Simulation summary

Compound & Symmetry & Method & Principal component of the electric field gradient at the copper site [×10²¹ V/m²] & Quadrupole asymmetry parameter for copper & Magnitude of the Cu quadrupole coupling constant [MHz] & Highest nuclear quadrupole resonance frequency of copper [MHz] \\
\hline
Cu3Pd9B5 & P-62m, No. 189 & DFT-r2SCAN & -1.16 & 0.85 & 6.17 & 3.44 \\